compound; space group; case; theory; result
Y₂Fe₇; R3̄m; -; DFT (r2SCAN); "energy above hull 26 meV/atom; cohesive energy 4.53 eV/atom; states at Fermi level 0.65 per eV per atom; unenhanced Sommerfeld coefficient 13.77 mJ/(mol K²); density 6.77 g/cm³"
WTa3Co7Cu; P3m1; -; PBEsol+DMFT; electronic heat capacity coefficient γ 71.69 mJ/(mol K²)
Y4O4S3; Amm2; -; r2SCAN, harmonic, at constant volume; harmonic heat capacity at 298 K by r2SCAN 230 J/(mol K)
Cu2CoTi3S8; R-3m; -; DFT (r2SCAN); "energy above hull 25 meV/atom; cohesive energy 4.71 eV/atom; states at Fermi level 0.36 per eV per atom; unenhanced Sommerfeld coefficient 11.9 mJ/(mol K²); density 4.03 g/cm³"
ordered Na₀.₅Li₀.₅BNH₅; P1̄; -; DFT (r2SCAN); "isochoric heat capacity (50 K) 14.4 J/(mol K); isochoric heat capacity (100 K) 36.8 J/(mol K); isochoric heat capacity (200 K) 64.0 J/(mol K); isochoric heat capacity (298 K) 83.2 J/(mol K); isochoric heat capacity (600 K) 125.6 J/(mol K); isochoric heat capacity (1000 K) 155.2 J/(mol K)"
Co₂Pd₂Pt₅; P1̄; -; DFT (r2SCAN); "energy above hull 55 meV/atom; cohesive energy 5.19 eV/atom; states at Fermi level 0.83 per eV per atom; unenhanced Sommerfeld coefficient 17.55 mJ/(mol K²); density 16.64 g/cm³; formation energy with spin-orbit coupling -0.061 eV/atom"
NiVO₄; C2/m; (001) slab, film 18.0 angstroms in thickness; PBEsol+DMFT; electronic heat capacity coefficient γ 13.470 mJ/(mol K²)
Hf4BN3; Pm-3m; -; r2SCAN+rVV10, harmonic, at constant volume; harmonic heat capacity at 298 K by r2SCAN 155.2 J/(mol K)
FrLuMo₂O₈; P3̄m1; -; r2SCAN+U; "isochoric heat capacity (50 K) 80 J/(mol K); isochoric heat capacity (100 K) 139 J/(mol K); isochoric heat capacity (200 K) 200 J/(mol K); isochoric heat capacity (298 K) 232 J/(mol K); isochoric heat capacity (600 K) 274 J/(mol K); isochoric heat capacity (1000 K) 289 J/(mol K)"
Co₃NiPt₄; P1; -; PBEsol+DMFT; electronic heat capacity coefficient γ 145.76 mJ/(mol K²)
tetragonal garnet CaGeO₃; -; -; r2SCAN, quasi-harmonic to first order, at constant pressure, with the electrons' part, if any; heat capacity at constant pressure at 300 K by r2SCAN 94.5 J/(mol K)
CrBO4; I-4; (100) surface, 4.6 Å film; PBEsol+DMFT; electronic heat capacity coefficient γ 52.128 mJ/(mol K²)
Rb₃Rh₂O₆; R3̄; -; DFT (r2SCAN); "energy above hull 0.0 meV/atom; cohesive energy 3.98 eV/atom; states at Fermi level 0.11 per eV per atom; unenhanced Sommerfeld coefficient 2.9 mJ/(mol K²); density 4.81 g/cm³"
PdCo₂AsTe; P2₁/m; -; PBEsol+DMFT; electronic heat capacity coefficient γ 7.180 mJ/(mol K²)
MnCo₃N; Pm3̄m; -; DFT (r2SCAN); "energy above hull 86 meV/atom; cohesive energy 4.59 eV/atom; states at Fermi level 0.22 per eV per atom; unenhanced Sommerfeld coefficient 2.55 mJ/(mol K²); density 7.76 g/cm³"
SrCo2Ga2; P4/nmm; (100) surface, 4.2 Å film; PBEsol+DMFT; electronic heat capacity coefficient γ 42.390 mJ/(mol K²)
YPtGe₂; Immm; -; DFT (r2SCAN); "energy above hull 0.0 meV/atom; cohesive energy 5.33 eV/atom; states at Fermi level 0.27 per eV per atom; unenhanced Sommerfeld coefficient 2.52 mJ/(mol K²); density 9.23 g/cm³; formation energy with spin-orbit coupling -0.931 eV/atom"
SrRuP; P4/nmm; -; r2SCAN+rVV10; "energy above hull 25 meV/atom; cohesive energy 5.00 eV/atom; states at Fermi level 0.57 per eV per atom; unenhanced Sommerfeld coefficient 4.02 mJ/(mol K²); density 5.06 g/cm³"
CaBAsO₅; P3₁; -; r2SCAN, harmonic, at constant volume; harmonic heat capacity at 298 K by r2SCAN 130.4 J/(mol K)
Mn2CrO4; C2/c; -; r2SCAN, quasi-harmonic to first order, at constant pressure, with the electrons' part, if any; heat capacity at constant pressure at 300 K by r2SCAN 133.7 J/(mol K)
Co₃Ag₂Al; C2/m; (100) slab, film 12.2 angstroms in thickness; PBEsol+DMFT; electronic heat capacity coefficient γ 126.06 mJ/(mol K²)
Mg₂MnTe₃; Cc; -; r2SCAN+rVV10; "isochoric heat capacity (50 K) 59.4 J/(mol K); isochoric heat capacity (100 K) 100.8 J/(mol K); isochoric heat capacity (200 K) 132.6 J/(mol K); isochoric heat capacity (298 K) 141.6 J/(mol K); isochoric heat capacity (600 K) 147.6 J/(mol K); isochoric heat capacity (1000 K) 148.8 J/(mol K)"
Cu₆Pd₂BiSb; P6̄m2; -; PBEsol+DMFT; electronic heat capacity coefficient γ 8.31 mJ/(mol K²)
Y₂Co₂SiC; Immm; -; DFT (r2SCAN); "energy above hull 0.0 meV/atom; cohesive energy 5.54 eV/atom; states at Fermi level 0.18 per eV per atom; unenhanced Sommerfeld coefficient 2.58 mJ/(mol K²); density 5.63 g/cm³"
Ca₂Zn₂P₃; C2/m; -; DFT (r2SCAN); "vibrational entropy (50 K) 15.4 J/(mol K); vibrational entropy (100 K) 60.2 J/(mol K); vibrational entropy (200 K) 145.6 J/(mol K); vibrational entropy (298 K) 206.5 J/(mol K); vibrational entropy (600 K) 323.4 J/(mol K); vibrational entropy (1000 K) 410.9 J/(mol K)"
TiTaRe₄; F4̄3m; -; PBEsol+DMFT; electronic heat capacity coefficient γ 19.926 mJ/(mol K²)
Y₅Co₃; I4/mcm; -; DFT (r2SCAN); "energy above hull 72 meV/atom; cohesive energy 4.36 eV/atom; states at Fermi level 0.63 per eV per atom; unenhanced Sommerfeld coefficient 11.92 mJ/(mol K²); density 5.60 g/cm³"
MgPtAl₃; P2₁/m; -; DFT (r2SCAN); "energy above hull 66 meV/atom; cohesive energy 4.19 eV/atom; states at Fermi level 0.37 per eV per atom; unenhanced Sommerfeld coefficient 4.35 mJ/(mol K²); density 5.64 g/cm³; formation energy with spin-orbit coupling -0.556 eV/atom"
Ni₄InSn₆; I4̄2m; -; DFT (r2SCAN); "energy above hull 135 meV/atom; cohesive energy 3.72 eV/atom; states at Fermi level 0.53 per eV per atom; unenhanced Sommerfeld coefficient 13.8 mJ/(mol K²); density 8.22 g/cm³; formation energy with spin-orbit coupling -0.030 eV/atom"
RhSn2; I4/mcm; +1% biaxial strain in the (001) plane; PBEsol+DMFT; electronic heat capacity coefficient γ 2.847 mJ/(mol K²)
BaNiAuGa₂; P4/nmm; -; DFT (r2SCAN); "energy above hull 124 meV/atom; cohesive energy 3.64 eV/atom; states at Fermi level 0.52 per eV per atom; unenhanced Sommerfeld coefficient 6.15 mJ/(mol K²); density 8.36 g/cm³; formation energy with spin-orbit coupling -0.489 eV/atom"
Zr₃NiO; Cmcm; +1% uniaxial strain parallel to [100]; PBEsol+DMFT; electronic heat capacity coefficient γ 8.875 mJ/(mol K²)